Calculated properties

We ran the Boltzmann equation for a metal (on r2SCAN's electron-phonon coupling, with PBEsol's spin-orbit correction) on cubic Au1 Ga1 Li2 (F4̄3m) and found that its electron mean free path λ at 300 K (r2SCAN, with any SOC correction) is 10.3 nm, its phonon-limited electrical resistivity at 300 K is 9.17 μΩ-cm, its electrical resistivity of a square nanowire 8 nm wide at 300 K (r2SCAN, with any SOC correction) is 20.5 μΩ-cm, its τ_Drude (300 K, r2SCAN, SOC-corrected where applicable) is 9.1 fs, its ρ_max/ρ_min over directions (r2SCAN, SOC-corrected where applicable) is 1.00 and its ρph(300 K) along the best-conducting direction (r2SCAN, SOC-corrected where applicable) is 9.17 μΩ-cm.